Calculated properties

PbSi₃C₂Ge₂ (space group P3m1, No. 156)
functional: DFT-PBEsol
cell volume V (Z = 1): 128.4 Å³
volume per atom: 16.05 Å³